When ideal beta-cristobalite SiO2 (+3% [111] uniaxial strain) is calculated with non-SCC DFTB (tight binding), the energy relative to the unstrained cell is 9.548 meV/atom and the uniaxial stress, positive in tension is 6.365 GPa.